SrMgAgBi [F-43m] by vdW-DF3-opt1 (remark: doubtful) → D(E) averaged from about 0.2 eV below to about 0.2 eV above E_F 0.128 states/eV per atom
MnGeTeO6 [P-31c] by r2SCAN+U → electron effective mass in the ab plane 0.34 mₑ, m_e*[001] 0.48 mₑ
LuInOSe2 [P4/nmm] by DFT (PBEsol) (remark: doubtful) → m_h* (harmonic average over directions) 0.864 mₑ
Mn2Pt6Zn [P42/mnm] by r2SCAN meta-GGA → total magnetic moment per atom 0.00 Bohr magnetons per atom
Co3Ni3Cu2 [Pmn21], shear strain of +2.25% between the [010] and [100] directions by r2SCAN meta-GGA → D(E) averaged from about 0.4 eV below to about 0.4 eV above E_F 0.862 states/eV per atom, spin polarization ratio near the Fermi energy -66.79 %, maximum atom-resolved spin moment 1.911 μ_B
Ca2MnSbO6 [P-1] by r2SCAN+U → total magnetic moment per atom 0.40 Bohr magnetons per atom
V2O4F [Cc] by r2SCAN+U → hull distance 61 meV per atom, mass density 3.09 g cm⁻³
NiAl2O4 [Cm] by HSE06 hybrid DFT → calculated E_g^dir 4.21 eV